At the r2SCAN + spin-orbit coupling level, ClRa2Sb (R-3m, rhombohedral) shows a r2SCAN gap with SOC of 1.11 eV.

According to r2SCAN + spin-orbit coupling, KInSbH (R3m) has a r2SCAN gap with SOC of 1.06 eV.

At the r2SCAN + spin-orbit coupling level, Cs2RbHg2F7 (I4/mmm) shows a r2SCAN gap with SOC of 1.75 eV.

At the r2SCAN + spin-orbit coupling level, tetragonal perovskite NO2SrTa shows a r2SCAN gap with SOC of 1.11 eV. As measured, NO2SrTa (I4/mcm) has a band gap of 2.2 eV (perovskite).

At the r2SCAN + spin-orbit coupling level, BaZnF4 (I41/a) shows a r2SCAN gap with SOC of 5.88 eV.